Calculated properties

Compound & Symmetry & Theory & Result \\
\hline
AlGaN2 & P4/mmm & PBE+D3(BJ) & unit cell volume 35.52 Å³; number of formula units Z 1; volume per atom 8.880 Å³ \\
AgCsF5Ni & Imma & r²SCAN+U & conventional cell volume (Z = 4) 535.7 Å³; volume per atom 16.74 Å³ \\
AuS2Cl & C2221 & vdW-DF3-opt2 & volume of the conventional unit cell (16 atoms) 390.4 Å³ \\
CoGe3KO8 & C2 & PBE+U & unit cell volume (Z = 4) 872.6 Å³ \\
GeSi7 & P-43m & r²SCAN & unit-cell volume 163.5 Å³; number of formula units Z 1 \\
ordered Hf0.5Ti0.5Rh & P4/mmm & r²SCAN & unit cell volume 63.52 Å³; number of atoms in the cell 4; volume per atom 15.88 Å³ \\
Zn4GeSi3N8 & P-4 & GGA-PBE & cell volume V (16 atoms) 173.8 Å³ \\
NaRhS2 & P-3m1 & SOGGA & cell volume (4 atoms) 69.43 Å³ \\
BaNiSO & Cmcm & GGA-PBEsol & volume of the unit cell 283.6 Å³; number of atoms in the cell 16; volume per atom 17.72 Å³ \\
InNiRu2Sc4 & R-3m & r²SCAN & cell volume V (hexagonal axes) 419.3 Å³; number of atoms in the cell 24 \\
zinc-blende mercuric selenide & - & GGA-PBEsol & unit-cell volume 231.5 Å³; number of formula units Z 4; volume per atom 28.94 Å³ \\
diphosphorus trioxide & R3m & r²SCAN+D3(BJ) & cell volume V (hexagonal axes) 253.4 Å³; number of atoms in the cell 15 \\